| Crystal | Symmetry | Functional | Result |
|---|---|---|---|
| (C4H4N2)(C6H2O2F4) | P-1 | r2SCAN+rVV10 | magnitude of the N quadrupole coupling constant 4.53 MHz; N NQR frequency ν_NQR (highest line) 3.92 MHz |
| ordered Mg0.5Zn0.5Pd7 | P4/mmm | r2SCAN | magnitude of the Zn quadrupole coupling constant 0.554 MHz; Zn NQR frequency ν_NQR (highest line) 0.166 MHz |
| UKO2S | P4mm | r2SCAN | magnitude of the O quadrupole coupling constant 1.39 MHz; O NQR frequency ν_NQR (highest line) 0.391 MHz; electric field gradient V_zz at S 4.28 ×10²¹ V/m²; electric field gradient asymmetry η at the sulfur nucleus 0.00; magnitude of the S quadrupole coupling constant 7.18 MHz; S NQR frequency ν_NQR (highest line) 3.59 MHz |
| BaMg2In2 | P4/mmm | r2SCAN | magnitude of the Mg quadrupole coupling constant 7.97 MHz; Mg NQR frequency ν_NQR (highest line) 2.35 MHz; electric field gradient V_zz at In 5.59 ×10²¹ V/m²; electric field gradient asymmetry η at the indium nucleus 0.00; magnitude of the In quadrupole coupling constant 104 MHz; In NQR frequency ν_NQR (highest line) 17.4 MHz |
| TiNb2Si2 (titanium niobium silicide) | P4/mbm | r2SCAN | magnitude of the Nb quadrupole coupling constant 12.2 MHz; Nb NQR frequency ν_NQR (highest line) 2.01 MHz; electric field gradient V_zz at Si 1.25 ×10²¹ V/m²; electric field gradient asymmetry η at the silicon nucleus 0.44 |
| BaRuCl6 (barium ruthenium chloride) | C2/c | r2SCAN+rVV10 | magnitude of the Ru quadrupole coupling constant 187 MHz; Ru NQR frequency ν_NQR (highest line) 56.1 MHz |
| CrK2P2S7 | C2/m | r2SCAN+rVV10 | magnitude of the Cr quadrupole coupling constant 11.1 MHz; Cr NQR frequency ν_NQR (highest line) 5.57 MHz |
| Zr2Mn5B4 (zirconium manganese boride) | Fmmm | r2SCAN | magnitude of the B quadrupole coupling constant 1.31 MHz; B NQR frequency ν_NQR (highest line) 0.738 MHz |
| C9H7Cl2NO | P-1 | r2SCAN+rVV10 | magnitude of the N quadrupole coupling constant 1.23 MHz; N NQR frequency ν_NQR (highest line) 0.946 MHz |
| Ti2Pt2GaSb (titanium platinum gallium antimonide) | I-42d | r2SCAN | magnitude of the Ga quadrupole coupling constant 3.16 MHz; Ga NQR frequency ν_NQR (highest line) 1.58 MHz; electric field gradient V_zz at Sb 1.30 ×10²¹ V/m²; electric field gradient asymmetry η at the antimony nucleus 0.00; magnitude of the Sb quadrupole coupling constant 17.1 MHz; Sb NQR frequency ν_NQR (highest line) 5.12 MHz |
| BaLaCr2O8 (barium lanthanum chromium oxide) | C2 | r2SCAN+U | magnitude of the La quadrupole coupling constant 113 MHz; La NQR frequency ν_NQR (highest line) 24.1 MHz; electric field gradient V_zz at Cr -4.00 ×10²¹ V/m²; electric field gradient asymmetry η at the chromium nucleus 0.70; magnitude of the Cr quadrupole coupling constant 14.5 MHz; Cr NQR frequency ν_NQR (highest line) 7.82 MHz |
| Nb-Ru-Ga compound NbRuGa | P-62m | r2SCAN | magnitude of the Ga quadrupole coupling constant 28.5 MHz; Ga NQR frequency ν_NQR (highest line) 14.3 MHz |
| Cu6YO8Cl | Fm-3m | r2SCAN | magnitude of the O quadrupole coupling constant 7.68 MHz; O NQR frequency ν_NQR (highest line) 2.27 MHz |
| SrZnOS | Pca21 | r2SCAN | magnitude of the Zn quadrupole coupling constant 14.7 MHz; Zn NQR frequency ν_NQR (highest line) 4.28 MHz; electric field gradient V_zz at O -6.41 ×10²¹ V/m²; electric field gradient asymmetry η at the oxygen nucleus 0.32; magnitude of the O quadrupole coupling constant 3.97 MHz; O NQR frequency ν_NQR (highest line) 1.17 MHz |
| ordered Zr0.5Ti0.5Si | P21/m | r2SCAN | magnitude of the Ti quadrupole coupling constant 2.06 MHz; Ti NQR frequency ν_NQR (highest line) 0.399 MHz |
| Ba2BiScO5 (barium bismuth scandium oxide) | Cmc21 | r2SCAN | magnitude of the Sc quadrupole coupling constant 8.21 MHz; Sc NQR frequency ν_NQR (highest line) 1.73 MHz |